Q: What does r2SCAN+rVV10 give for Pb2LaO3I in Pmma?
A: The volume of the conventional unit cell (28 atoms) is 616.6 Å³.

Q: What does SevenNet-l3i5 (machine-learned potential) give for RbPtF6 in R-3m?
A: The cell volume (hexagonal axes) is 409.0 Å³ and the number of atoms in the cell is 24.

Task: estimate the r2SCAN+rVV10 result for ScGaTe3 in R3m.
Answer: unit cell volume (hexagonal axes) 467.6 Å³ and number of formula units Z 3

Q: What does r2SCAN+rVV10 give for Hf5Sn2Se12 in C2/m?
A: The cell volume V is 1056 Å³, the number of atoms in the cell is 38 and the volume per atom is 27.78 Å³.

Q: What does r2SCAN+rVV10 give for Cs4AuBr7 in C2/m?
A: The unit cell volume (24 atoms) is 1007 Å³.

Task: estimate the PET-OMat-S (machine-learned potential) result for LaRuNAs in P4/nmm.
Answer: volume of the unit cell (8 atoms) 140.1 Å³

Task: estimate the r2SCAN result for Ni2Sn5 in P4/nmm.
Answer: unit-cell volume 298.9 Å³ and number of formula units Z 2

Task: estimate the r2SCAN result for CuRhIrS4 in Imma.
Answer: conventional cell volume (28 atoms) 474.3 Å³ and volume per atom 16.94 Å³

Task: estimate the PBEsol result for Y3C2 in C2/m.
Answer: unit cell volume 203.8 Å³ and number of atoms in the cell 10

Task: estimate the PBEsol result for Cu4Hg2Ge2Te3S5 in Pm.
Answer: unit cell volume 360.1 Å³ and number of atoms in the cell 16

Task: estimate the r2SCAN result for Sc11Ag4In9 in Cmmm.
Answer: cell volume (48 atoms) 1036 Å³ and volume per atom 21.59 Å³

Task: estimate the r2SCAN result for LuAlC in Cmcm.
Answer: volume of the unit cell 198.6 Å³ and number of atoms in the cell 12